Calculated properties

crystal & space group & theory & remark & single-crystal elastic constant C12 [GPa] & single-crystal elastic constant C13 [GPa] & single-crystal elastic constant C33 [GPa] & single-crystal elastic constant C44 [GPa] & largest local spin magnetic moment μ_spin [μ_B] & Poisson's ratio (Hill) \\
\hline
Fe3Mo & I4/mmm & DFT (PBEsol) & doubtful & 206.9 & 203.4 & 341.0 & 182.8 & 0.877 & 0.280 \\